Computed values

r2SCAN+SOC gives tetragonal Cu$_3$CoS$_4$ (space group I$\bar{4}$2m, No. 121) a μ₀M_spin of 0.15 T.
r2SCAN+SOC predicts that tetragonal Fe$_3$Ni$_{12}$Cu (space group P4/mmm, No. 123) has a μ₀M_spin of 1.17 T.